ScInTe3 [R3m] / MPB, on r2SCAN with the gap of HSE06 / minimum pitch between two waveguides at 1310 nm 974 nm